Calculated properties

Within r2SCAN+rVV10, PNO5 (space group P2_1, monoclinic) (remark: the magnetic order is undecided) is found to have a total magnetic moment of 0.50 μB/formula unit. Within hybrid DFT (HSE06), La3Co3Sb (space group P6_3/m, hexagonal) (remark: another spin order may be lower) is found to have a magnetic moment of 3.30 μB/formula unit. Within DFT (r2SCAN), Li2B2Se5 (space group C2/c) is found to have a total magnetic moment of 0.00 μB/formula unit. SrPdSi (space group P2_13, cubic) was studied in DFT (r2SCAN), where its magnetic moment equals 0.00 μB/formula unit. Mg2Rh4Sn3 (space group R-3m, rhombohedral) was studied in DFT (r2SCAN), where its total magnetic moment equals 0.00 μB per formula unit. Within r2SCAN+rVV10, antimonselite (antimony selenide) is found to have a magnetic moment of 0.00 μB per formula unit. Ga2Sn2O7 (space group P2_1/c, monoclinic) was studied in r2SCAN+rVV10, where its magnetic moment equals 0.00 μB/formula unit. LaNdO3 (space group P3m1) was studied in hybrid DFT (HSE06) (remark: 4f moments left out), where its total magnetic moment equals 0.00 μB per formula unit. Zr3VSe8 (space group R-3m, rhombohedral) was studied in r2SCAN+D3(BJ) (remark: another spin order may be lower), where its net magnetic moment equals 1.13 μB per formula unit. Within AM05, Mn2FeGa (space group P4/mmm, tetragonal) (remark: other calculations of this phase find no net moment) is found to have a magnetic moment per formula unit of 5.71 μB. K2LiFe3F12 (space group C2/m, monoclinic) was studied in DFT (r2SCAN) (remark: another spin order may be lower), where its total spin moment equals 5.00 μB per formula unit. Ta7Ga (space group Pm-3, cubic) was studied in DFT-PBEsol, where its total spin moment per formula unit equals 0.00 μB.